monoclinic In2GaN3 (space group No. 9) / DFT (r2SCAN) / volume 14.1 Å³ per atom
monoclinic As2Se3 (010) covered by hexagonal NbN (10-10) / r2SCAN+rVV10 with HSE06 band edges (remark: this method failed a lab check: a barrier's change between two metals on one substrate) / electron barrier 1.39 eV / hole barrier 0.58 eV
orthorhombic NbGa (space group No. 65) / WC / lowest optical phonon at the zone centre (negative if imaginary) 79.71 cm⁻¹
hexagonal NbFeGe (space group No. 189) / DFT (r2SCAN) / bulk modulus 173 GPa
Am7O12 (space group R-3) / DFT (r2SCAN) / resistivity times mean free path along worst axis 143 ×10⁻¹⁶ Ω m² / spin polarisation of current 100 %
tetragonal Y5Cu2Te (space group No. 140), neutral yttrium vacancy, 4c site (0, 0, 0), under Y-rich conditions / DFT (r2SCAN) / unrelaxed formation energy 1.56 eV / change of net moment 0.0 μB
cubic LaP (lanthanum phosphide) (space group No. 221) / SCAN / density of states within about 0.2 eV of the Fermi level 0.273 states/eV per atom
amorphous La0.75Hf0.25O1.625 / r2SCAN+rVV10 (remark: a learned potential made the glass) / Cahill-Pohl minimum thermal conductivity at 300 K 0.74 W/(m K) / Cahill-Pohl minimum thermal conductivity at high temperature 0.80 W/(m K) / longitudinal speed of sound 4.55 km/s / transverse speed of sound 2.27 km/s
monoclinic Ag2PbO2 (silver plumbite) (space group No. 15), (11-1)-oriented surface, outermost layer half a plane of Ag, subsurface PbO, from the bulk band edges / hybrid DFT (HSE06) / surface electron affinity 2.97 eV
orthorhombic Ta6Mo5Zn (space group No. 71) / DFT (r2SCAN) / permittivity at 633 nm (ε1) -1.0 / permittivity at 633 nm (ε2) 28
orthorhombic Na2OsF7 (space group No. 62) / DFT (r2SCAN) (remark: the magnetic order is undecided) / largest atomic moment 1.41 μB / magnetisation 0.00 T / lead of parallel spins over the best other order -1 meV per magnetic atom
orthorhombic CoAl3 (space group No. 63) / EAM (force field) / lowest optical phonon at the zone centre (negative if imaginary) 122.5 cm⁻¹
tetragonal NbGa3 (001)/rhombohedral KPrS2 (10-14) / r2SCAN+rVV10 / shortest distance across 2.80 Å / interface dipole 1.22 eV
Na3Fe2PdO6 (space group C2/m) / hybrid DFT (HSE06) / sizes of the largest moments within atomic spheres (Fe) 4.03 μB / sizes of the largest moments within atomic spheres (Pd) 0.56 μB / sizes of the largest moments within atomic spheres (O) 0.38 μB
cubic BaO (100)/monoclinic LaTaO4 (100) / r2SCAN+rVV10 / work of separation 1.21 J/m² / shortest distance across 2.31 Å / interface dipole -1.64 eV
orthorhombic TiNbB3 (space group No. 63) / DFT (r2SCAN) / formation energy -0.99 eV per atom
orthorhombic yttrium nickelate perovskite / PBEsol+DMFT at 600 K, paramagnetic / mass enhancement by DMFT 2.83 / electronic heat capacity coefficient γ by DMFT, per formula unit 13.4 mJ/(mol K²) / largest instantaneous local moment along one axis by DMFT 1.38 μB / paramagnet's largest lasting local moment along one axis by DMFT 0.65 μB / paramagnet's gap by DMFT 0.0 eV
Sr6Ag3AlSn2 (space group C2), +1% uniaxial strain along [001] / DFT (r2SCAN) / volume 33.4 Å³ per atom
Zr2Cu4Zn5 (space group Fmmm) / DFT (r2SCAN) / plasma frequency 3.09 eV / rms Fermi velocity 4.61 ×10⁵ m/s / resistivity times mean free path 25.4 ×10⁻¹⁶ Ω m² / lowest plasma frequency 2.27 eV / highest plasma frequency 3.59 eV / resistivity times mean free path along best axis 19.0 ×10⁻¹⁶ Ω m²
monoclinic Na3Mn2UTe6 (space group No. 12) / hybrid DFT (HSE06) / calculated least direct gap 0.52 eV
monoclinic LiUCl5 (space group No. 15) / r2SCAN+U / energy above hull 34 meV/atom / density 3.20 g/cm³
monoclinic FeI2 (iron(II) iodide) (space group No. 12), calculated at 300 K / r2SCAN+U+rVV10 / frequency below which heat is carried in 100 nm grains (50%) 47 cm-1 / frequency below which heat is carried in 100 nm grains (90%) 84 cm-1
rhombohedral InGaAl5P7 (space group No. 160) / hybrid DFT (HSE06) / elastic constant C33 172.8 GPa / elastic constant C44 42.90 GPa / Poisson's ratio (Hill average) 0.263 / Vickers hardness (empirical estimate) 7.375 GPa / longitudinal speed of sound in a polycrystal 7.111 km/s / transverse speed of sound in a polycrystal 4.035 km/s
monoclinic Y3SnSe2 (space group No. 15), (10-1)-oriented surface / DFT (r2SCAN) (remark: on (10−1), N next to Y, H to Sn and Y) / barrier to splitting adsorbed NH3 in r2SCAN 1.24 eV / barrier to splitting gaseous NH3 in r2SCAN 0.19 eV / energy of NH3's fragments side by side in r2SCAN -0.35 eV / transition-state energy for splitting NH3 in r2SCAN 0.195 eV
Na2Zn2Si2O7 (space group Ama2) / DFT (r2SCAN) / electron Frohlich coupling 2.46 / electron polaron binding 146 meV / electron polaron mass 0.74 m_e / hole Frohlich coupling 8.13 / mean longitudinal polar phonon 57 meV
tetragonal TbPtCdIn4 (space group No. 123) / DFT (r2SCAN) / shear modulus 39.6 GPa / Young's modulus 102 GPa
Ag6SiO4(SeO4) (space group I41/amd), at 300 K / DFT (r2SCAN) / cubic forces at classical thermal displacements percent of harmonic 18 / four phonon percent of heat carrying phonons scattering 19 / tunnelling percent of conductivity 34
BaZnP2O7 (space group P-1), Cl on O's site, site 2i at 0.3 0.65 0.43 / hybrid DFT (HSE06) / transition level above valence band (+1/-1) 4.47 eV / transition level below conduction band (+1/-1) 2.03 eV
rhombohedral Ca3CdTa4O14 (space group No. 166) / DFT (r2SCAN) / density 6.92 g/cm³ / energy above competing phases 2 meV/atom / cohesive energy 6.71 eV/atom
rutile hafnium oxide (space group No. 136), (001) plane strained biaxially by +1% / HSE06+BSE / binding energy of the lowest direct exciton 0.420 eV / refractive index at 589 nm with excitons 2.154; vs expt.: unstrained HfO2 (phase not stated): refractive index 1.95 (infrared)
triclinic C15H13NO3 (space group No. 2) / r2SCAN+rVV10 / energy above hull 291 meV/atom / cohesive energy 5.08 eV/atom / density 1.47 g/cm³
monoclinic TiSnO3 (space group No. 11), chlorine substituting for oxygen, at (0.81, 0.25, 0.33) on a 2e lattice site / hybrid DFT (HSE06) / transition level above valence band (+1/0) 1.93 eV / transition level below conduction band (+1/0) 1.16 eV